Calculated properties

At the PBEsol level, Al2 Co3 Ti1 in Cmmm shows a cell volume of 281.9 Å³ and a number of formula units Z of 4. According to HSE06, LiO in Pnma has a cell volume of 128.9 Å³, a number of atoms in the cell of 16 and a volume per atom of 8.058 Å³. According to r2SCAN+rVV10, B2 O6 Ti1 Tl2 in R-3 has a cell volume (hexagonal axes) of 461.3 Å³, a number of formula units Z of 3 and a volume per atom of 13.98 Å³. According to PW91, Sn5Si in P-3m1 has a cell volume (Z = 2) of 406.6 Å³ and a volume per atom of 33.89 Å³. At the rigid-ion Morse (force field) level, Zr3TiO8 in P-4m2 (remark: doubtful) shows a cell volume of 129.5 Å³ and a number of formula units Z of 1. At the HSE06 level, Rh3 Ta1 in P63/mmc shows a cell volume of 113.9 Å³ and a number of formula units Z of 2. According to r2SCAN, perovskite HgMnO3 has a cell volume (hexagonal axes) of 317.1 Å³ and a number of atoms in the cell of 30. At the PBE+D3(BJ) level, S1 Se1 Si1 in P3m1 shows a cell volume of 57.84 Å³ and a number of formula units Z of 1. According to r2SCAN+rVV10, Pr2GeBrCl in P3m1 has a cell volume (Z = 1) of 152.4 Å³. At the TPSS level, ordered Si2.5Ge0.5C2 in Imm2 shows a cell volume (20 atoms) of 238.0 Å³ and a volume per atom of 11.90 Å³. At the r2SCAN level, Au1 Mo4 Nb5 in P4/mmm shows a cell volume (10 atoms) of 169.6 Å³. According to r2SCAN+rVV10, Ac2 Ba1 La3 Sb2 Te4 in P4/mmm has a cell volume of 440.3 Å³ and a number of formula units Z of 1. According to r2SCAN, Nb2 O6 Sr1 in Pbcn has a cell volume (36 atoms) of 484.2 Å³. According to PBEsol, Zn2Ge2PAs3 in C2 has a cell volume (16 atoms) of 346.4 Å³. At the HISS+SOC level, NiAs-type ZrTe shows a cell volume of 93.89 Å³ and a number of atoms in the cell of 4. At the r2SCAN+rVV10 level, F2 H2 Sn1 in P21 shows a cell volume (Z = 2) of 142.1 Å³. According to PBEsol, Ca2 Co1 N1 Pt1 in P4/mmm has a cell volume of 83.94 Å³ and a number of atoms in the cell of 5. According to MACE-MPA-0 (machine-learned potential), WNiSi2 in Cm has a cell volume of 102.9 Å³ and a number of atoms in the cell of 8. According to r2SCAN, Ge1 Mn1 Pu1 in P63/mmc has a cell volume of 117.1 Å³, a number of atoms in the cell of 6 and a volume per atom of 19.51 Å³. According to r2SCAN+rVV10, NaNbTe2 in P21/m has a cell volume (8 atoms) of 200.9 Å³. According to PET-OMat-S (machine-learned potential), MgNb2O5 in Cmcm has a cell volume (32 atoms) of 466.7 Å³ and a volume per atom of 14.58 Å³. At the r2SCAN+rVV10 level, Cd3 In1 N1 S3 in Pmn21 shows a cell volume (16 atoms) of 358.9 Å³ and a volume per atom of 22.43 Å³. At the r2SCAN level, O4 Sn2 Ti1 in P42/mbc shows a cell volume of 431.3 Å³, a number of formula units Z of 4 and a volume per atom of 15.41 Å³. At the LDA level, Cd2 Hg1 Mg1 S4 in I-42m shows a cell volume of 379.2 Å³ and a number of formula units Z of 2. According to PET-OMAD-S+D3(BJ) (machine-learned potential), Cd2 Pb3 S2 Te3 in R3m has a cell volume (hexagonal axes) of 1036 Å³ and a number of atoms in the cell of 30. At the WC level, HfTiS4 in P21212 shows a cell volume (12 atoms) of 237.7 Å³ and a volume per atom of 19.81 Å³. At the PBE level, Al5 As3 In1 P3 in Cm shows a cell volume of 552.6 Å³ and a number of formula units Z of 2. According to PBEsol, Fe2 P1 in Fm-3m has a cell volume of 137.0 Å³, a number of formula units Z of 4 and a volume per atom of 11.42 Å³. At the vdW-DF3-opt2 level, Ni1 Rh4 Zn1 in C2/m shows a cell volume (Z = 2) of 158.9 Å³. At the PET-MAD-S 1.6 (machine-learned potential) level, Al7 N3 P2 Sb2 in R3m shows a cell volume (hexagonal axes, 42 atoms) of 716.4 Å³. At the PBE level, Al2 Nb1 Ni1 in Fm-3m shows a cell volume (16 atoms) of 234.1 Å³. According to r2SCAN+U, F6 Mg1 W1 in R-3 has a cell volume (hexagonal axes) of 321.1 Å³ and a number of formula units Z of 3.